## ZrTiPd2Cu2Al2 (space group P-4m2)
PBEsol results
cell volume V (8 atoms): 118.4 Å³
volume per atom: 14.80 Å³

## titanium dioxide (TiO2) (space group C2/c)
GFN1-xTB (tight binding) results
remark: doubtful: it relaxed to a cell whose proportions differ from the given one's by over 8%
volume of the conventional unit cell: 655.8 Å³
number of formula units Z: 16

## LaMgAgAl (space group F-43m)
r2SCAN results
volume of the conventional unit cell (Z = 4): 373.8 Å³

## CaPtGe (space group Pnma)
PBEsol results
volume of the conventional unit cell: 230.5 Å³
number of formula units Z: 4
volume per atom: 19.21 Å³

## HfZrTi2N4 (space group Cmmm)
PBEsol results
unit cell volume (16 atoms): 169.4 Å³

## SnS2 (space group Fd-3m)
r2SCAN+rVV10 results
volume of the conventional unit cell (48 atoms): 1109 Å³
volume per atom: 23.10 Å³

## LaIr3Al2 (space group P6/mmm)
r2SCAN results
unit cell volume (Z = 1): 105.2 Å³
volume per atom: 17.54 Å³

## cesium chloride (CsCl) (space group P63/mmc)
PET-MAD-S 1.6 (machine-learned potential) results
unit cell volume: 209.6 Å³
number of atoms in the cell: 4